CuBiOTe (No. 129) / HSE06 with spin-orbit coupling / HSE06 direct–fundamental gap difference including SOC 0.08 eV / spin–orbit lowering of the HSE06 gap E$_g$ 0.24 eV
NiRb$_2$As$_2$ (No. 63) / HSE06 with spin-orbit coupling / HSE06 direct–fundamental gap difference including SOC 0.04 eV / spin–orbit lowering of the HSE06 gap E$_g$ 0.00 eV